Simulation summary

We ran B3LYP on Sn3MgCs2Se8 in P212121 (remark: it relaxed far from the starting structure) and found that its volume of the unit cell (Z = 4) is 2308 Å³.